First-principles data

Q: What does r2SCAN+U give for MnOF (P41212)?
A: The 3d-projected electron count per Mn site in the occupied bands is 4.8, the Mn 3d-band center vs. VBM (occupied states) is -3.49 eV, the 2p-projected electron count per O site in the occupied bands is 5.1, the O 2p-band center vs. VBM (occupied states) is -2.91 eV, the 2p-projected electron count per F site in the occupied bands is 5.7 and the F 2p-band center vs. VBM (occupied states) is -4.82 eV.

Task: estimate the r2SCAN result for Na₃Ag₂IrO₆ (C2/m, #12).
Answer: 4d-projected electron count per Ag site in the occupied bands 9.6, centroid of the occupied Ag 4d PDOS (EF = 0) -3.12 eV, 5d-projected electron count per Ir site in the occupied bands 6.1, centroid of the occupied Ir 5d PDOS (EF = 0) -5.28 eV, 2p-projected electron count per O site in the occupied bands 5.0 and centroid of the occupied O 2p PDOS (EF = 0) -3.50 eV

Task: estimate the r2SCAN result for Sc8CAs3Se4 (R-3m).
Answer: 3d-projected electron count per Sc site in the occupied bands 1.8, centroid of the occupied Sc 3d PDOS (EF = 0) -3.24 eV, 2p-projected electron count per C site in the occupied bands 3.6, centroid of the occupied C 2p PDOS (EF = 0) -2.63 eV, 4s-projected electron count per As site in the occupied bands 1.6 and centroid of the occupied As 4s PDOS (EF = 0) -11.58 eV

Task: estimate the r2SCAN result for Ti4NiSb2 (I4/mcm).
Answer: 3d-projected electron count per Ti site in the occupied bands 3.0, centroid of the occupied Ti 3d PDOS (EF = 0) -1.78 eV, 3d-projected electron count per Ni site in the occupied bands 8.7, centroid of the occupied Ni 3d PDOS (EF = 0) -2.85 eV, 5s-projected electron count per Sb site in the occupied bands 1.6 and centroid of the occupied Sb 5s PDOS (EF = 0) -10.03 eV

Q: What does r2SCAN+rVV10 give for CsNb₃SBr₇ (P2₁/c, #14)?
A: The 5p-projected electron count per Cs site in the occupied bands is 6.0, the centroid of the occupied Cs 5p PDOS (EF = 0) is -8.62 eV, the 4d-projected electron count per Nb site in the occupied bands is 4.0, the centroid of the occupied Nb 4d PDOS (EF = 0) is -3.15 eV, the 3p-projected electron count per S site in the occupied bands is 4.3 and the centroid of the occupied S 3p PDOS (EF = 0) is -5.12 eV.

Q: What does r2SCAN give for Ba₂RuOsO₆ (R-3m, #166)?
A: The 2p-projected electron count per O site in the occupied bands is 5.0 and the centroid of the occupied O 2p PDOS (EF = 0) is -4.62 eV.

Q: What does r2SCAN give for La3CuIn3Ge2 (P-62m)?
A: The 4p-projected electron count per Ge site in the occupied bands is 2.8 and the centroid of the occupied Ge 4p PDOS (EF = 0) is -2.20 eV.

Task: estimate the r2SCAN result for Ca₂Ag₂Ga (Immm, #71).
Answer: 4d-projected electron count per Ag site in the occupied bands 9.8, centroid of the occupied Ag 4d PDOS (EF = 0) -5.20 eV, 4s-projected electron count per Ga site in the occupied bands 1.6, centroid of the occupied Ga 4s PDOS (EF = 0) -6.06 eV, 4p-projected electron count per Ga site in the occupied bands 3.3 and centroid of the occupied Ga 4p PDOS (EF = 0) -1.75 eV